First-principles data

Formula  Symmetry  System  Functional  Resistivity at 300 K of a square wire 8 nm wide in r2SCAN, with any correction for spin-orbit coupling [μΩ cm]
Cu$_8$In  P$\bar{3}$1m, No. 162  spin-orbit: if heavy  r2SCAN  10.3